Simulation summary

| crystal | space group | theory | result |
|---|---|---|---|
| W2Sr2N5 | C2/m | r²SCAN | E above hull 48 meV/atom; atomisation energy per atom 5.75 eV per atom; density of states at the Fermi level 0.13 per eV per atom; γ_band 2.70 mJ/(mol K²); volumetric mass density 7.27 g/cc; ΔHf (incl. SOC) -0.911 eV per atom |
| In6La11Si4 | I4/mmm | r²SCAN | E above hull 3 meV/atom; atomisation energy per atom 4.34 eV per atom; density of states at the Fermi level 0.66 per eV per atom; γ_band 33.0 mJ/(mol K²); volumetric mass density 6.14 g/cc |
| Sr3Ga8Al3 | Immm | r²SCAN | E above hull 95 meV/atom; atomisation energy per atom 3.15 eV per atom; density of states at the Fermi level 0.34 per eV per atom; γ_band 11.3 mJ/(mol K²); volumetric mass density 5.13 g/cc |
| SnCa2SbO6 | P2_1/m | r²SCAN | E above hull 112 meV/atom; atomisation energy per atom 5.01 eV per atom; density of states at the Fermi level 0.09 per eV per atom; γ_band 2.2 mJ/(mol K²); volumetric mass density 5.39 g/cc; ΔHf (incl. SOC) -2.303 eV per atom |
| Pt4Fe3Mo | Pmma | r²SCAN | E above hull 48 meV/atom; atomisation energy per atom 5.59 eV per atom; density of states at the Fermi level 0.48 per eV per atom; γ_band 9.04 mJ/(mol K²); volumetric mass density 15.19 g/cc; ΔHf (incl. SOC) -0.285 eV per atom |
| CaBaSi4 | Pbam | r²SCAN | E above hull 102 meV/atom; atomisation energy per atom 4.14 eV per atom; density of states at the Fermi level 0.45 per eV per atom; γ_band 6.42 mJ/(mol K²); volumetric mass density 3.38 g/cc |
| Pt5Ni6W | Immm | r²SCAN | E above hull 48 meV/atom; atomisation energy per atom 5.48 eV per atom; density of states at the Fermi level 0.88 per eV per atom; γ_band 24.7 mJ/(mol K²); volumetric mass density 16.13 g/cc; ΔHf (incl. SOC) -0.117 eV per atom |
| BaIrGeBi | P4/nmm | r2SCAN+rVV10 | E above hull 92 meV/atom; atomisation energy per atom 4.75 eV per atom; density of states at the Fermi level 0.30 per eV per atom; γ_band 2.84 mJ/(mol K²); volumetric mass density 9.27 g/cc; ΔHf (incl. SOC) -0.631 eV per atom |
| Cu4PdCa2As3 | P-4m2 | r²SCAN | E above hull 63 meV/atom; atomisation energy per atom 3.83 eV per atom; density of states at the Fermi level 0.23 per eV per atom; γ_band 5.4 mJ/(mol K²); volumetric mass density 6.42 g/cc |
| IrVNbTi | F-43m | r²SCAN | E above hull 86 meV/atom; atomisation energy per atom 6.23 eV per atom; density of states at the Fermi level 0.61 per eV per atom; γ_band 5.76 mJ/(mol K²); volumetric mass density 10.68 g/cc; ΔHf (incl. SOC) -0.515 eV per atom |
| Yb2Pd3AuSi4 | P-4m2 | r²SCAN | E above hull 0.0 meV/atom; atomisation energy per atom 4.65 eV per atom; density of states at the Fermi level 0.64 per eV per atom; γ_band 15.1 mJ/(mol K²); volumetric mass density 9.34 g/cc; ΔHf (incl. SOC) -0.817 eV per atom |
| PdCo4Ta | F-43m | r²SCAN | E above hull 30 meV/atom; atomisation energy per atom 5.28 eV per atom; density of states at the Fermi level 1.08 per eV per atom; γ_band 15.30 mJ/(mol K²); volumetric mass density 11.6 g/cc; ΔHf (incl. SOC) -0.123 eV per atom |
| Ba6As2I3Cl | C2/m | r2SCAN+rVV10 | E above hull 6 meV/atom; atomisation energy per atom 3.91 eV per atom; density of states at the Fermi level 0.39 per eV per atom; γ_band 11.0 mJ/(mol K²); volumetric mass density 4.92 g/cc; ΔHf (incl. SOC) -1.813 eV per atom |
| BiPdRh | P4/nmm | r²SCAN | E above hull 24 meV/atom; atomisation energy per atom 4.12 eV per atom; density of states at the Fermi level 0.27 per eV per atom; γ_band 1.92 mJ/(mol K²); volumetric mass density 12.31 g/cc; ΔHf (incl. SOC) -0.112 eV per atom |
| RhFe4Y2B4 | Fmmm | r²SCAN | E above hull 72 meV/atom; atomisation energy per atom 5.60 eV per atom; density of states at the Fermi level 0.38 per eV per atom; γ_band 10.0 mJ/(mol K²); volumetric mass density 6.81 g/cc |
| AlAgZr2 | P4/mmm | r²SCAN | E above hull 59 meV/atom; atomisation energy per atom 4.74 eV per atom; density of states at the Fermi level 0.86 per eV per atom; γ_band 8.12 mJ/(mol K²); volumetric mass density 6.80 g/cc |